First-principles data

CsYbS2 (P63/mmc)
functional: r2SCAN+rVV10
unit cell volume (8 atoms): 223.1 Å³

K2AuOH (P21/m)
functional: r2SCAN
unit cell volume: 231.2 Å³
number of atoms in the cell: 10
volume per atom: 23.12 Å³

layered perovskite Sr2RuO4 (I4/mmm)
functional: r2SCAN+D4
unit cell volume (Z = 2): 190.8 Å³
volume per atom: 13.63 Å³

BaSrZrRuO6 (F-43m)
functional: MACE-MPA-0 (machine-learned potential)
unit cell volume (40 atoms): 558.1 Å³
volume per atom: 13.95 Å³

AlTa3 (R-3m)
functional: PBEsol
unit cell volume (hexagonal axes): 206.0 Å³
number of formula units Z: 3

In5As3P2 (Cmc21)
functional: r2SCAN
unit cell volume: 1094 Å³
number of formula units Z: 4

1T-GeI2
functional: HSE06+D3
unit cell volume (3 atoms): 101.5 Å³

TlAlSi2As4 (Ima2)
functional: HSE06+D3
unit cell volume: 832.6 Å³
number of atoms in the cell: 32
volume per atom: 26.02 Å³

Cu2MoO5 (P21/c)
functional: r2SCAN+U
unit cell volume (Z = 4): 429.8 Å³
volume per atom: 13.43 Å³

orthorhombic ZnGeN2 (Pna21)
functional: PBEsol
unit cell volume (Z = 4): 181.2 Å³

GaVO4 (Cmmm)
functional: SevenNet-l3i5 (machine-learned potential)
unit cell volume (12 atoms): 123.5 Å³

AgInGa4S4Se4 (P-42m)
functional: HSE06
unit cell volume: 343.3 Å³
number of atoms in the cell: 14

NaNi3F12 (P-1)
functional: r2SCAN+U
unit cell volume (Z = 1): 184.0 Å³

ZrHf3N4 (Pm-3m)
functional: PBEsol
unit cell volume: 92.02 Å³
number of formula units Z: 1

Y4Ga2O9 (P21/c)
functional: r2SCAN+rVV10
unit cell volume (Z = 4): 834.0 Å³

Ti3SiO8 (C2/m)
functional: PBE
unit cell volume: 240.6 Å³
number of formula units Z: 2